Simulation summary

Compound	Symmetry	Method	Result
cubic ZnMgRb₂F₆	Fm3̄m, #225	r2SCAN	cell volume 543.6 Å³; number of formula units Z 4
alpha-Ti	-	GFN1-xTB (tight binding)	cell volume 36.59 Å³; number of atoms in the cell 2
tetragonal PbSi₃	P4̄m2, #115	MACE-MPA-0 (machine-learned potential)	cell volume 100.4 Å³; number of atoms in the cell 4; volume per atom 25.11 Å³
Al2CS	P-4m2	PET-OMAD-S+D3(BJ) (machine-learned potential)	cell volume (Z = 1) 59.35 Å³